{"compound": "Ag₄La", "space_group": "I4/mmm, No. 139", "method": "HSE12", "volume of the conventional unit cell [Å³]": 223.9, "number of formula units Z": 2}
{"compound": "Ga₂AlInP₄", "space_group": "Pmm2, No. 25", "method": "TM", "volume of the conventional unit cell [Å³]": 170.7, "number of formula units Z": 1}
{"compound": "Ga₆InMg₅", "space_group": "Immm, No. 71", "method": "r2SCAN", "volume of the conventional unit cell (Z = 2) [Å³]": 455.5}
{"compound": "AgRhHf₄", "space_group": "P4/mmm, No. 123", "method": "PBEsol", "volume of the conventional unit cell [Å³]": 114.6, "number of formula units Z": 1}
{"compound": "Ti3Ga", "space_group": "I4/mmm", "method": "r2SCAN", "volume of the conventional unit cell [Å³]": 130.0, "number of formula units Z": 2}
{"compound": "GaHgCu₃S₄", "space_group": "Cm, No. 8", "method": "r2SCAN", "volume of the conventional unit cell [Å³]": 343.1, "number of atoms in the cell": 18}
{"compound": "Al₂CaTe₄", "space_group": "P-42m, No. 111", "method": "SCAN0", "volume of the conventional unit cell [Å³]": 255.5, "number of atoms in the cell": 7}
{"compound": "Sn2P2SeS5", "space_group": "Pc", "method": "r2SCAN", "volume of the conventional unit cell [Å³]": 504.0, "number of formula units Z": 2}
{"compound": "Na6OTe2", "space_group": "P-3m1", "method": "PBEsol", "volume of the conventional unit cell (Z = 1) [Å³]": 207.9}
{"compound": "α-hafnium metal", "method": "MACE-MPA-0 (machine-learned potential)", "volume of the conventional unit cell (2 atoms) [Å³]": 44.85}
{"compound": "rubidium silver bismuth chloride", "space_group": "Fm-3m, No. 225", "method": "PET-OMAD-S (machine-learned potential)", "volume of the conventional unit cell [Å³]": 1200, "number of atoms in the cell": 40}
{"compound": "BaLaAl4H", "space_group": "P3m1", "method": "r2SCAN", "volume of the conventional unit cell [Å³]": 168.7, "number of atoms in the cell": 7, "volume per atom [Å³]": 24.10}
{"compound": "Sn₃ZnPd₄La₄", "space_group": "Pm, No. 6", "method": "PBEsol", "volume of the conventional unit cell [Å³]": 275.2, "number of formula units Z": 1}
{"compound": "Ti₄C₃N", "space_group": "P4/mmm, No. 123", "method": "PBEsol", "volume of the conventional unit cell [Å³]": 77.86, "number of formula units Z": 1}
{"compound": "RuMn₂Br₇", "space_group": "C2/m, No. 12", "method": "r2SCAN+U+rVV10", "volume of the conventional unit cell (40 atoms) [Å³]": 1084}
{"compound": "Co₂AgSbTe₄", "space_group": "I-42m, No. 121", "method": "PBEsol", "volume of the conventional unit cell (Z = 2) [Å³]": 431.4}
{"compound": "AlScAgLiSe₄", "space_group": "Aem2, No. 39", "method": "PBEsol", "volume of the conventional unit cell (32 atoms) [Å³]": 793.8, "volume per atom [Å³]": 24.81}
{"compound": "Cr₂Ge₄SeTe₅", "space_group": "C2/m, No. 12", "method": "PBEsol", "volume of the conventional unit cell (24 atoms) [Å³]": 563.6}
{"compound": "PtB", "space_group": "P63/mmc", "method": "LAK", "volume of the conventional unit cell [Å³]": 44.95, "number of atoms in the cell": 4, "volume per atom [Å³]": 11.24}
{"compound": "Al₂TlKF₈", "space_group": "Cmmm, No. 65", "method": "RPBE", "volume of the conventional unit cell (24 atoms) [Å³]": 364.0, "volume per atom [Å³]": 15.17}
{"compound": "CdMgNd₂Fr₂Po₆", "space_group": "Amm2, No. 38", "method": "r2SCANh", "volume of the conventional unit cell [Å³]": 1033, "number of atoms in the cell": 24}
{"compound": "AlCu₄Si", "space_group": "P2₁/m, No. 11", "method": "r2SCAN", "volume of the conventional unit cell [Å³]": 144.1, "number of atoms in the cell": 12}
{"compound": "Ga₆AsP₅", "space_group": "C222, No. 21", "method": "r2SCAN", "volume of the conventional unit cell [Å³]": 494.8, "number of formula units Z": 2}
{"compound": "Cd₄SSe₃", "space_group": "Cm, No. 8", "method": "PBE", "volume of the conventional unit cell (16 atoms) [Å³]": 461.9}
{"compound": "WNb", "space_group": "P4/nmm, No. 129", "method": "r2SCAN+SOC", "volume of the conventional unit cell [Å³]": 67.26, "number of formula units Z": 2}
{"compound": "In₂AlMgSr₂", "space_group": "Cm, No. 8", "method": "MS-PBEl", "volume of the conventional unit cell [Å³]": 354.1, "number of formula units Z": 2, "volume per atom [Å³]": 29.51}
{"compound": "PtAuPd₆", "space_group": "P4/mmm, No. 123", "method": "r2SCAN", "volume of the conventional unit cell (8 atoms) [Å³]": 122.0}
{"compound": "rock salt zirconium(III) nitride", "space_group": "Fm-3m, No. 225", "method": "revPBE", "volume of the conventional unit cell [Å³]": 98.08, "number of atoms in the cell": 8, "volume per atom [Å³]": 12.26}
{"compound": "CsCl-type AgLi", "space_group": "Pm-3m, No. 221", "method": "r2SCAN", "volume of the conventional unit cell [Å³]": 31.04, "number of formula units Z": 1}
{"compound": "TaGaBa₂O₆", "space_group": "Fm-3m, No. 225", "method": "r2SCAN", "volume of the conventional unit cell [Å³]": 525.2, "number of formula units Z": 4}
{"compound": "TaPdHg2", "space_group": "P4/mmm", "method": "AM05", "volume of the conventional unit cell (Z = 1) [Å³]": 71.15, "volume per atom [Å³]": 17.79}
{"compound": "gallium mononitride", "method": "LDA", "volume of the conventional unit cell (Z = 2) [Å³]": 44.89}